Formula; Symmetry; System; Method; Remark; E_surf [J/m²]
(20-1)-oriented monoclinic Zn2Sn2AsP3 surface; No. 5; -; r²SCAN; may be polar; 0.94
(0001)-oriented hexagonal CrRu3 surface; No. 194; d_slab = 6.3 Å; SevenNet-0 (machine-learned potential); -; 2.47
(10-10)-oriented hexagonal Sc5MgGa3 surface; No. 193; -; r²SCAN; -; 1.29
TeO2; C2; (001) surface, ending in half a plane of O over O and Te; r²SCAN; -; 0.44
(010)-oriented monoclinic FeIr5 surface; No. 8; d_slab = 4.1 Å; LDA; doubtful: it includes the strain energy of another functional's geometry; 3.89
(410)-oriented orthorhombic SmAgAs2 surface; No. 62; -; r²SCAN; perhaps lowered by a distortion; 0.86
(100)-oriented tetragonal LaMnFeSi2 surface; No. 119; d_slab = 5.9 Å; HSEsol; doubtful: it includes the strain energy of another functional's geometry; 1.77
(103)-oriented tetragonal LiGaSi2As4 surface; No. 121; -; r²SCAN; -; 0.69
(221)-oriented Cu3Au-type MnNi3 surface; -; -; r²SCAN; -; 2.42
(110)-oriented monoclinic Ba12V4O19 surface; No. 12; -; r²SCAN; -; 0.61
(101)-oriented orthorhombic HfRhBi surface; No. 62; -; r2SCAN+rVV10; -; 1.02
(0001)-oriented rhombohedral LuSF surface; No. 166; -; r²SCAN; -; 0.81
(10-17)-oriented ilmenite-type lithium metaniobate surface; No. 148; top layer O, then a half layer of Li, O and Nb2O2; r²SCAN; -; 0.51
(100)-oriented tetragonal CaNi2SiAs surface; No. 107; d_slab = 4.0 Å; r²SCAN; -; 1.21
(11-23)-oriented hexagonal Li3Pd2Be13 surface; No. 187; -; GGA-PBEsol; -; 2.05
(302)-oriented carbon dioxide-I surface; -; -; r2SCAN+rVV10; -; 0.15
Sc2Zr3N4; P-3m1; (10-14) surface; r²SCAN; -; 1.63
(001)-oriented orthorhombic Ta5NbMo6 surface; No. 71; d_slab = 13.5 Å; r2SCAN+SOC; doubtful: it includes the strain energy of another functional's geometry; 2.93
(10-10)-oriented hexagonal Sm3FeAlS7 surface; No. 173; -; r²SCAN; -; 0.64
(010)-oriented orthorhombic caesium calcium iodide surface; -; top layer a half layer of CsI, then I; r2SCAN+rVV10; -; 0.33
(110)-oriented orthorhombic vanadium monohydride surface; No. 66; -; r²SCAN; -; 1.57
InGa3N4; I-42m; (100) surface, 4.6 Å film; r²SCAN; -; 2.32
(100)-oriented monoclinic BaSbSeS2 surface; No. 14; -; r2SCAN+rVV10; -; 0.16
(100)-oriented tetragonal Ca4Pd2N surface; No. 139; d_slab = 9.3 Å; HSE03; doubtful: it includes the strain energy of another functional's geometry; 0.60